{"formula": "MoN₃Sc", "sg": "Ama2", "case": "+4.5% biaxial strain in (100), no Poisson relaxation", "xc": "DD-RSH-CAM", "calculated smallest direct gap [eV]": 2.555}
{"formula": "C₁₂H₁₂N₂Te₂", "sg": "P1̄", "case": "under an applied pressure of 6 GPa", "xc": "B3PW91", "calculated smallest direct gap [eV]": 2.300}
{"formula": "bismuth disulfide", "sg": "P1̄", "xc": "r2SCAN50", "calculated smallest direct gap [eV]": 4.102}
{"formula": "Cd₂MgSSe₂", "sg": "Imm2", "xc": "B3PW91", "calculated smallest direct gap [eV]": 2.450}